{"compound": "Ba2ZrPbO6", "space_group": "I4/m", "method": "optB88-vdW", "volume of the conventional unit cell [Å³]": 315.4, "number of atoms in the cell": 20, "volume per atom [Å³]": 15.77}
{"compound": "InTiAlP3", "space_group": "P3m1", "method": "PBEsol", "unit cell volume (6 atoms) [Å³]": 134.1}
{"compound": "Ta2Zr2S6TeSe", "space_group": "Cm", "method": "r2SCAN", "conventional cell volume [Å³]": 571.7, "number of atoms in the cell": 24}
{"compound": "PbGeSTe", "space_group": "Cm", "method": "PBEsol", "cell volume V [Å³]": 414.3, "number of formula units Z": 4}